Computed values

With r²SCAN+rVV10, we obtain for Na$_{2}$ReCl$_{6}$ in R$\bar{3}$ an elastic constant C$_{11}$ of 38.5 GPa, an elastic constant C$_{12}$ of 13.2 GPa, an elastic constant C$_{13}$ of 7.2 GPa, an elastic constant C$_{33}$ of 20.2 GPa, an elastic constant C$_{44}$ of 7.5 GPa and an elastic constant C$_{14}$ of 0.4 GPa.
Calculations on BaCo$_{2}$GeP in I4mm with r²SCAN yield an elastic constant C$_{11}$ of 171 GPa, an elastic constant C$_{12}$ of 46.1 GPa, an elastic constant C$_{13}$ of 58.9 GPa, an elastic constant C$_{33}$ of 115 GPa, an elastic constant C$_{44}$ of 54.3 GPa and an elastic constant C$_{66}$ of 74.5 GPa.
With r²SCAN, we obtain for HfMnCo in Imma an elastic constant C$_{44}$ of 97.3 GPa, an elastic constant C$_{55}$ of 105 GPa and an elastic constant C$_{66}$ of 78.8 GPa.
With r²SCAN+rVV10 and r²SCAN, we obtain for AgIn$_{5}$S$_{8}$ in P$\bar{4}$2m an elastic constant C$_{11}$ of 51.3 GPa, an elastic constant C$_{12}$ of 38.0 GPa, an elastic constant C$_{13}$ of 25.3 GPa, an elastic constant C$_{33}$ of 39.8 GPa, an elastic constant C$_{44}$ of 18.8 GPa and an elastic constant C$_{66}$ of 32.8 GPa.